DFT results

According to r²SCAN, Ru6IrB3 (P63mc) has a magnetic moment of 0.00 μB per formula unit. According to r²SCAN, RbCrI3 (C2/m) (remark: another spin order may be lower) has a magnetic moment of 4.0 μB per formula unit. According to r²SCAN, BCLuNi (#129) has a magnetic moment of 0.00 μB per formula unit. At the r²SCAN level, TmPtSb (F-43m) (remark: 4f moments left out) shows a magnetic moment of 0.00 μB per formula unit. At the r²SCAN level, CaO₈RbRu₂ (#164) shows a magnetic moment of 3.0 μB per formula unit. According to GGA-PBEsol, full-Heusler Co₂MnSb has a magnetic moment of 5.93 μB per formula unit. At the LDA level, stannite-type Cu₂MnS₄Sn (remark: other calculations of this phase find no net moment) shows a magnetic moment of 4.77 μB per formula unit. At the r²SCAN level, Sr2MgAg2 (P4/mbm) shows a magnetic moment of 0.00 μB per formula unit. According to r²SCAN, CoFeGe₄ (#65) has a magnetic moment of 1.00 μB per formula unit. At the GGA-PBE level, LaNaSe₂ (#227) shows a magnetic moment of 0.00 μB per formula unit. According to r²SCAN, C₄Sc₃ (#85) has a magnetic moment of 0.00 μB per formula unit. According to GGA-PBE, AcCl₆Cs₃ (#14) has a magnetic moment of 0.00 μB per formula unit.